Calculated properties

[r2SCAN+U] Mn1 O5 Se1 in C2/c: net moment = 0.00 μB/formula unit
[r2SCAN+U] CaV2O4 in P21/m: magnetic moment per formula unit = 0.00 μB
[r2SCAN] Ir1 La1 Si3 in I4mm: total spin moment = 0.00 μB/formula unit
[r2SCAN] Mg8AlSb7F40 in P1: net moment = 0.00 μB per formula unit